{"compound": "BaMg3Ga2Ge2O10Cl2", "space_group": "P-1", "method": "HSE06 hybrid DFT", "complexity factor of the electrons in HSE06": 1, "electron mass in HSE06, in the lightest direction [mₑ]": 0.39, "electron mass in HSE06, in the heaviest direction [mₑ]": 0.57, "least vertical distance from the electrons' band to the next, near its edge, in HSE06 [eV]": 2.13, "assured complexity factor of the electrons in HSE06": 1, "assured density-of-states mass of the electrons in HSE06 [mₑ]": 0.44}
{"compound": "olivine-type Mg2GeS4", "method": "r2SCAN meta-GGA", "vibrational free energy (50 K) [meV/atom]": 44, "vibrational free energy (100 K) [meV/atom]": 42, "vibrational free energy (200 K) [meV/atom]": 29, "vibrational free energy (298 K) [meV/atom]": 6, "vibrational free energy (600 K) [meV/atom]": -103, "vibrational free energy (1000 K) [meV/atom]": -307}
{"compound": "AlIrTiMg", "space_group": "F-43m", "method": "r2SCAN meta-GGA", "volume [Å³ per atom]": 15.0}
{"compound": "rhombohedral Y2C(0001)/hexagonal MnSb(10-11) interface", "method": "r2SCAN+rVV10", "work of separation [J/m²]": 2.72, "shortest distance across [Å]": 2.96, "contact potential [eV]": -0.69}